* Hg2Cu4SiGeS8 in Amm2: DFT-HSE06 calculated direct band gap 1.380 eV
* ScNi6Sn6 in P6/mmm: DFT-r2SCAN optical reflectivity R at 450 nm 48 %, optical reflectivity R at 550 nm 51 %, optical reflectivity R at 633 nm 50 %, optical reflectivity R at 650 nm 49 %
* triplite-type Co2PO4F in C2/c: r2SCAN+U dE_g/dP -6.1 meV/GPa, calculated change in band gap per unit volumetric strain 0.80 eV, calculated slope of the minimum direct gap vs. ln(V/V0) 0.72 eV, d(log moment)/d(log volume) 0.03, bulk modulus of elasticity 132 GPa
* AgGaP2S6 in C2, holes: HSE06 + SOC S at carrier concentration 1e+18 cm⁻³ and T = 600 K 688 μV K⁻¹, S at carrier concentration 1e+19 cm⁻³ and T = 600 K 490 μV K⁻¹, S at carrier concentration 1e+20 cm⁻³ and T = 600 K 297 μV K⁻¹, S at carrier concentration 1e+21 cm⁻³ and T = 600 K 126 μV K⁻¹
* YCeTl2S4 in P2/m: r2SCAN+rVV10 effective density of states in the valence band at room temperature 1e+21 per cm³, valence-band separation Ev1 − Ev2 within the VBM spin channel 0.99 eV, energy spacing ΔE between the α- and β-spin valence-band tops 1.02 eV
* Y2SbTe2 in Ibam, (130)-oriented surface: DFT-r2SCAN (remark: perhaps lowered by a distortion) γ_surf 0.45 J/m²
* W5V4 in I4/mmm, titanium-for-vanadium substitution, 25% Ti: r2SCAN+SOC density of electronic states g(E) within roughly 0.4 eV on either side of the Fermi level 0.879 states/eV per atom
* calcium iron arsenide in I4/mmm: DFT-r2SCAN average Bader charge of Ca 1.46 e, average Bader charge of Fe 0.46 e, average Bader charge of As -1.20 e
* SnGa3Zn4Ca2 in P-4m2: DFT-r2SCAN electric field gradient (EFG) Vzz at calcium nuclei 1.31 ×10²¹ V/m², quadrupole asymmetry parameter for calcium 0.20, Ca quadrupolar coupling magnitude 1.30 MHz, highest NQR transition frequency for Ca 0.277 MHz, electric field gradient (EFG) Vzz at tin nuclei -11.1 ×10²¹ V/m², quadrupole asymmetry parameter for tin 0.00
* HfCu2As2 in P-3m1: DFT-r2SCAN unit-cell edge length a 3.920 angstrom, c-axis lattice parameter 6.353 angstrom, theoretical density 8.945 g/cm^3, nearest-neighbor distance averaged over all atoms 2.470 angstrom
* NbCrCaSrO6 in Pc: r2SCAN+U B/G 1.80, longitudinal wave velocity 7.78 km/s, transverse wave speed cT 4.40 km/s, average acoustic velocity 4.89 km/s, Debye characteristic temperature 638 K, minimum lattice thermal conductivity κ_min 1.8 W m⁻¹ K⁻¹
* ZnAg2BaF8 in P-1: DFT-r2SCAN volume 15.2 Å3/atom
* Fe2HoBaO5 in Pmma: r2SCAN+U (remark: 4f levels left out) hull distance 14 meV per atom, theoretical density 7.04 g/cm^3, total moment (4f moments not included) 0.00 μB per formula unit
* NbRbCs2Br8 in P2/m: r2SCAN+rVV10 calculated energy band gap 0.49 eV
* chalcopyrite In0.5Al0.5As, arsenic-on-aluminum antisite defect, in the growth that favours it most: r2SCAN+rVV10 with HSE06 band edges formation energy (EF = Eg/2) 1.41 eV
* InAl4SbAs4 in Imm2, +0.5% biaxial strain in the (001) plane: DFT-r2SCAN longest As bond length in the first coordination shell 2.627 angstrom, εzz (z normal to the (001) plane) -0.496 %